Calculated properties

With DFT-r2SCAN, we obtain for PaN₂ (No. 225) a volume of the conventional unit cell of 159.8 Å³, a number of atoms in the cell of 12 and a volume per atom of 13.32 Å³.

Calculations on Pd₁₅Pt (No. 187) with DFT-r2SCAN yield a unit-cell volume (16 atoms) of 240.1 Å³.

With DFT-r2SCAN, we obtain for AuCo₂V₂ (No. 127) a unit-cell volume (10 atoms) of 127.7 Å³.

With BEEF-vdW, we obtain for Zr₂TiHfO₂ (No. 6) a volume of the unit cell of 91.15 Å³, a number of formula units Z of 1 and a volume per atom of 15.19 Å³.

With PET-OMAD-S (machine-learned potential), we obtain for AuCu (Pm-3m) a volume of the unit cell of 28.30 Å³, a number of atoms in the cell of 2 and a volume per atom of 14.15 Å³.

With DFT-PBEsol, we obtain for BiIrSe (No. 198) a volume of the unit cell of 250.1 Å³ and a number of formula units Z of 4.

Calculations on GaHfSc₂C (No. 123) with DFT-r2SCAN yield a unit cell volume (5 atoms) of 87.68 Å³ and a volume per atom of 17.54 Å³.

With DFT-r2SCAN, we obtain for Zr₂SrBaO₆ (No. 26) a unit cell volume of 288.0 Å³, a number of atoms in the cell of 20 and a volume per atom of 14.40 Å³.

With r2SCAN+rVV10, we obtain for AuPdBa₂Sb₂ (No. 187) a cell volume (Z = 1) of 181.4 Å³.

Calculations on HfCoN (No. 129) with DFT-r2SCAN yield a cell volume V of 70.44 Å³ and a number of atoms in the cell of 6.

Calculations on Pd₂LaBaSb₂ (No. 164) with MACE-MPA-0 (machine-learned potential) yield a volume of the conventional unit cell (Z = 1) of 166.7 Å³ and a volume per atom of 27.78 Å³.

With DFT-r2SCAN, we obtain for Ga₂MgSiN₄ (No. 121) a unit cell volume (16 atoms) of 175.2 Å³ and a volume per atom of 10.95 Å³.

Calculations on Hf₂K₂O₅ (No. 52) with DFT-PBEsol yield a unit-cell volume (Z = 4) of 532.4 Å³ and a volume per atom of 14.79 Å³.

Calculations on GaAuY (No. 194) with HSEsol yield a unit cell volume of 121.6 Å³ and a number of formula units Z of 2.

With mBEEF, we obtain for BaSr5O6 (P-62m) a cell volume V of 214.0 Å³, a number of formula units Z of 1 and a volume per atom of 17.84 Å³.

Calculations on MnMo₄SiB₂ (No. 140) with DFT-r2SCAN yield a volume of the unit cell (Z = 4) of 387.5 Å³ and a volume per atom of 12.11 Å³.